Computed values

formula	symmetry	functional	result
Cu<sub>3</sub>HgO<sub>4</sub>	P-1, No. 2	r²SCAN+U	unit cell volume (8 atoms) 95.52 Å³
Li<sub>2</sub>BeZnP<sub>2</sub>	P4/nmm, No. 129	DFT-r2SCAN	unit cell volume 174.1 Å³; number of formula units Z 2
LiVN<sub>2</sub>	Cc, No. 9	DFT-r2SCAN	unit cell volume 286.4 Å³; number of atoms in the cell 32
LaY3In2	Pmc21	DFT-PBEsol	unit cell volume (12 atoms) 337.3 Å³; volume per atom 28.11 Å³